DFT-LDA run on orthorhombic GaInPSb in Pmm2, No. 25 finished: cell volume V (4 atoms) = 104.2 Å³, volume per atom = 26.06 Å³